First-principles data

Ti3Ni4Sb4 (110) surface (No. 121), terminated by Ni over Ti2Sb2, from the bulk band edges by DFT (r2SCAN) => VBM depth below vacuum 4.67 eV
MgCoCrO4 (No. 74) by r2SCAN+U => mean atomic volume 9.9 Å3/atom
Si2ON2 (No. 36), interstitial Au by hybrid DFT (HSE06) (remark: further charges may be stable) => ZPL (h⁺ capture at q = 0) 3.68 eV, relaxation energy for hole capture in charge state 0 1.11 eV, mean phonon energy ħω for hole capture at q = 0 68 meV, Huang–Rhys factor (lower bound) for hole capture in the 0 charge state 16.4, classical hole capture barrier (q = 0) 1.49 eV, photoluminescence peak energy for radiative recombination of a valence-band hole with the defect in charge state 0 2.57 eV
Gd2Pd2In (No. 127) by DFT (r2SCAN) => second-order elastic constant C11 126 GPa, second-order elastic constant C12 72.3 GPa, second-order elastic constant C13 72.5 GPa, second-order elastic constant C33 118 GPa, second-order elastic constant C44 42.8 GPa, second-order elastic constant C66 41.0 GPa
MgRh2Sn (No. 123) by DFT (r2SCAN) => Rh 4d orbital occupancy per atom 8.7, normalized first moment of the occupied Rh 4d projected density of states about E_F -2.58 eV, Sn 5s orbital occupancy per atom 1.3, normalized first moment of the occupied Sn 5s projected density of states about E_F -8.79 eV, Sn 5p orbital occupancy per atom 2.8, normalized first moment of the occupied Sn 5p projected density of states about E_F -4.28 eV
Ni2Ga2Sn (P-3m1) by DFT (PBEsol) => mean atomic volume 15.1 Å3/atom
B2 PdAl (No. 221), +1.6% biaxial strain in the (001) plane by DFT (PBEsol) (remark: doubtful: the k-mesh, or the interpolation on it, may be too coarse) => energy relative to the unstrained structure 1.782 meV/atom, average in-plane stress (tensile positive) 1.890 GPa
LaRu2In2B (No. 123) by DFT (r2SCAN) => electronic density of states at the Fermi level N(E_F) 0.31 per eV per atom